Within PBE+U, AgMn3Na5O6 (No. 15) is found to have a unit cell volume (60 atoms) of 856.8 Å³ and a volume per atom of 14.28 Å³.
C6H4Cu2N2S2 (No. 40) was studied in r2SCAN+rVV10, where its cell volume equals 774.4 Å³, its number of formula units Z equals 4 and its volume per atom equals 12.10 Å³.
Within PET-MAD-S 1.6 (machine-learned potential), Ag2AlInSe4 (No. 82) is found to have a conventional cell volume of 420.1 Å³ and a number of formula units Z of 2.
Within MACE-MPA-0 (machine-learned potential), As5Mo6P (No. 189) is found to have a unit-cell volume of 187.1 Å³ and a number of atoms in the cell of 12.
GaNiTe2 (No. 156) was studied in r2SCAN+rVV10, where its volume of the conventional unit cell (Z = 5) equals 485.2 Å³.
Y3LuSi4 (Cm) was studied in PBEsol, where its volume of the conventional unit cell equals 662.5 Å³, its number of formula units Z equals 4 and its volume per atom equals 20.70 Å³.
Within HSE06, Cu4P8Si (No. 88) is found to have a volume of the unit cell of 854.9 Å³, a number of formula units Z of 4 and a volume per atom of 16.44 Å³.
HfS3 (No. 11) was studied in rVV10, where its volume of the unit cell (8 atoms) equals 168.1 Å³.